DFT results

compound	symmetry	method	result
Mg₁₁Sr₃	Immm, No. 71	r²SCAN	mean Bader basin volume (Sr) 23.9 Å³; mean Bader basin volume (Mg) 30.8 Å³
Al₇Ga₄Ca₃	C2/m, No. 12	r²SCAN	mean Bader basin volume (Ca) 13.9 Å³; mean Bader basin volume (Ga) 29.4 Å³; mean Bader basin volume (Al) 16.2 Å³
strontium tellurite (SrTeO₃)	P2₁/c, No. 14	r²SCAN	mean Bader basin volume (Sr) 17.0 Å³; mean Bader basin volume (Te) 19.4 Å³; mean Bader basin volume (O) 16.5 Å³
C₂₂H₂₀Mn₂N₄O₁₂P₂	P-1, No. 2	r2SCAN+rVV10	mean Bader basin volume (N) 13.7 Å³; mean Bader basin volume (H) 5.1 Å³; mean Bader basin volume (Mn) 10.3 Å³; mean Bader basin volume (C) 9.9 Å³; mean Bader basin volume (P) 2.9 Å³; mean Bader basin volume (O) 17.2 Å³
Al₃Hf₅	P6₃/mcm, No. 193	r²SCAN	mean Bader basin volume (Hf) 18.6 Å³; mean Bader basin volume (Al) 22.7 Å³
CaSr₃I₂Br₆	C2/m, No. 12	r2SCAN+rVV10	mean Bader basin volume (Sr) 19.9 Å³; mean Bader basin volume (Ca) 14.1 Å³; mean Bader basin volume (I) 56.1 Å³; mean Bader basin volume (Br) 44.8 Å³
RbKSiTeS2	C2/m	r2SCAN+rVV10	mean Bader basin volume (Rb) 30.6 Å³; mean Bader basin volume (K) 22.7 Å³; mean Bader basin volume (Si) 8.6 Å³; mean Bader basin volume (Te) 54.7 Å³; mean Bader basin volume (S) 38.7 Å³
CoMnSb	Fm-3m, No. 225	r²SCAN	mean Bader basin volume (Mn) 12.6 Å³; mean Bader basin volume (Co) 12.9 Å³; mean Bader basin volume (Sb) 24.2 Å³
Sc₃CBi	Pm-3m, No. 221	r²SCAN	mean Bader basin volume (Sc) 12.0 Å³; mean Bader basin volume (C) 18.3 Å³; mean Bader basin volume (Bi) 40.6 Å³
InPd₃Ca₃	Cmcm, No. 63	r²SCAN	mean Bader basin volume (Ca) 14.9 Å³; mean Bader basin volume (Pd) 30.4 Å³; mean Bader basin volume (In) 27.0 Å³
CrWB	Pnma, No. 62	r²SCAN	mean Bader basin volume (W) 13.6 Å³; mean Bader basin volume (Cr) 9.1 Å³; mean Bader basin volume (B) 9.3 Å³
Ga₃IrCa	I4mm, No. 107	r²SCAN	mean Bader basin volume (Ca) 14.1 Å³; mean Bader basin volume (Ir) 27.1 Å³; mean Bader basin volume (Ga) 18.3 Å³
Y4SbP2	Cmcm	r2SCAN+rVV10	mean Bader basin volume (Y) 18.2 Å³; mean Bader basin volume (Sb) 44.0 Å³; mean Bader basin volume (P) 31.9 Å³
Ru₂LaAs₂	I4/mmm, No. 139	r²SCAN	mean Bader basin volume (La) 22.0 Å³; mean Bader basin volume (Ru) 17.7 Å³; mean Bader basin volume (As) 19.0 Å³
CeNi4PdH7	F-43m	r²SCAN	mean Bader basin volume (Ce) 18.4 Å³; mean Bader basin volume (Ni) 11.7 Å³; mean Bader basin volume (Pd) 15.7 Å³; mean Bader basin volume (H) 3.8 Å³
Am2Zr2O7	Fd-3m	r²SCAN	mean Bader basin volume (Am) 17.6 Å³; mean Bader basin volume (Zr) 10.1 Å³; mean Bader basin volume (O) 13.7 Å³
SrInP₂O₈	C2/m, No. 12	r²SCAN	mean Bader basin volume (Sr) 17.7 Å³; mean Bader basin volume (In) 11.2 Å³; mean Bader basin volume (P) 2.8 Å³; mean Bader basin volume (O) 16.1 Å³
CuPt₃La₂Sb₄	P-4m2, No. 115	r²SCAN	mean Bader basin volume (La) 23.2 Å³; mean Bader basin volume (Pt) 24.7 Å³; mean Bader basin volume (Cu) 15.9 Å³; mean Bader basin volume (Sb) 22.9 Å³
Ba₄SbAsO	I4mm, No. 107	r2SCAN+rVV10	mean Bader basin volume (Ba) 29.4 Å³; mean Bader basin volume (Sb) 58.6 Å³; mean Bader basin volume (As) 48.8 Å³; mean Bader basin volume (O) 16.5 Å³
RhNiMo₂	Pmmn, No. 59	r²SCAN	mean Bader basin volume (Mo) 13.6 Å³; mean Bader basin volume (Ni) 11.8 Å³; mean Bader basin volume (Rh) 15.7 Å³
FeZr₂Ge₂	C2/m, No. 12	r²SCAN	mean Bader basin volume (Zr) 15.6 Å³; mean Bader basin volume (Fe) 13.9 Å³; mean Bader basin volume (Ge) 20.6 Å³
RuAg₂KBr₈	P-1, No. 2	r2SCAN+rVV10	mean Bader basin volume (K) 20.4 Å³; mean Bader basin volume (Ag) 19.8 Å³; mean Bader basin volume (Ru) 14.1 Å³; mean Bader basin volume (Br) 32.7 Å³
CaCr(PO4)2	C2/m	r2SCAN+U	mean Bader basin volume (Ca) 12.4 Å³; mean Bader basin volume (Cr) 6.8 Å³; mean Bader basin volume (P) 2.8 Å³; mean Bader basin volume (O) 14.4 Å³
Cu₂NiV₃P₆O₂₄	P1, No. 1	r2SCAN+U	mean Bader basin volume (Cu) 10.5 Å³; mean Bader basin volume (Ni) 8.4 Å³; mean Bader basin volume (V) 6.8 Å³; mean Bader basin volume (P) 2.8 Å³; mean Bader basin volume (O) 14.7 Å³